Calculated properties

Crystal & Symmetry & Functional & Result \\
\hline
Tl3Cr2HfS6 & C2/m, No. 12 & r2SCAN meta-GGA & volume of the conventional unit cell 527.8 Å³; number of formula units Z 2 \\
ThNi4Al & Cmmm, No. 65 & r2SCAN meta-GGA & unit-cell volume (Z = 2) 172.7 Å³ \\
LiCuSe2 & P21/c, No. 14 & r²SCAN+rVV10 & unit-cell volume 299.7 Å³; number of atoms in the cell 16; volume per atom 18.73 Å³ \\
AuSbTe & P3m1, No. 156 & r²SCAN+D4 & cell volume 75.93 Å³; number of formula units Z 1; volume per atom 25.31 Å³ \\
ZrNiCuAl & P-3m1 & r²SCAN-L & volume of the conventional unit cell (8 atoms) 119.9 Å³ \\
Y2Pt9Ga & P4/mmm, No. 123 & r2SCAN meta-GGA & cell volume V (12 atoms) 197.4 Å³ \\
NaIn(BF4)2 & P-3, No. 147 & r2SCAN meta-GGA & unit cell volume 178.3 Å³; number of formula units Z 1 \\
BaCaLuAsO6 & P4/nmm, No. 129 & DFT (PBE) & unit cell volume (Z = 2) 262.2 Å³ \\
vanadium dioxide fluoride (VO2F) & Pm, No. 6 & r²SCAN+U & volume of the conventional unit cell 96.08 Å³; number of atoms in the cell 8 \\
BaCa6Mg6 & R3m, No. 160 & r2SCAN meta-GGA & volume of the unit cell (hexagonal axes) 1314 Å³; number of formula units Z 3 \\
SrNi3 & R-3m, No. 166 & DFT (PBEsol) & conventional cell volume (hexagonal axes, Z = 9) 538.2 Å³ \\
ThCr2Si2-type SrRh2As2 & - & SevenNet-0 (machine-learned potential) & volume of the conventional unit cell (Z = 2) 207.6 Å³ \\
BiRuO4 & P2/c & r2SCAN meta-GGA & unit cell volume 153.1 Å³; number of formula units Z 2 \\
BiSb3Te6 & R-3m, No. 166 & PBE+D3(BJ) & conventional cell volume (hexagonal axes, 60 atoms) 1918 Å³ \\
BiSbSe2Te & R3m, No. 160 & rVV10 & cell volume (hexagonal axes, Z = 3) 464.4 Å³ \\
Y3BiO4Br4 & P4mm, No. 99 & r²SCAN+rVV10 & volume of the unit cell 243.0 Å³; number of atoms in the cell 12 \\
Sr3CaHf4O12 & Pm, No. 6 & r2SCAN meta-GGA & unit-cell volume (20 atoms) 268.6 Å³ \\
Sc2NiRu & Fm-3m, No. 225 & revTPSS & cell volume (16 atoms) 250.6 Å³ \\
Cs3CaCl5 & I4/mcm & r2SCAN meta-GGA & conventional cell volume (Z = 4) 1349 Å³; volume per atom 37.47 Å³ \\
fluorite-type stannic oxide & - & r²SCAN+rVV10 & cell volume V (12 atoms) 130.0 Å³ \\
Sr2LaV2O7 & I4/mmm, No. 139 & r2SCAN meta-GGA & unit cell volume (24 atoms) 301.4 Å³ \\
GaTaCGe & P3m1 & PET-OMat-S (machine-learned potential) & unit cell volume (8 atoms) 131.1 Å³ \\
orthorhombic strontium zirconium oxide & Pnma, No. 62 & MS2 & unit-cell volume (20 atoms) 277.0 Å³ \\
Sn2BiSbTe5 & P1, No. 1 & r2SCAN meta-GGA & cell volume V 626.0 Å³; number of formula units Z 2 \\